Computed values

Q: What does r2SCAN give for Rb3AuPb4 (Pmmn)?
A: The density is 6.41 g/cm³, the energy above competing phases is -35 meV/atom and the cohesive energy is 2.48 eV/atom.

Task: estimate the r2SCAN result for O5 Sr3 Ti1 (Pmmn).
Answer: density 4.89 g/cm³ and cohesive energy 5.89 eV/atom

Q: What does r2SCAN give for Cu1 Ga3 Rh2 Sc3 (P-62m)?
A: The density is 6.914 g/cm³, the mean distance to the nearest neighbour is 2.635 Å, the lattice constant a is 7.227 Å, the lattice constant c is 3.257 Å and the mean distance from the Cu site to its 9 nearest neighbours is 2.646 Å.

Task: estimate the r2SCAN result for MgCu7S5Se3 (P3m1).
Answer: density 4.755 g/cm³, mean distance to the nearest neighbour 2.272 Å, lattice constant a 3.744 Å, lattice constant c 24.93 Å and mean distance from the Cu site to its 4 nearest neighbours 2.291 Å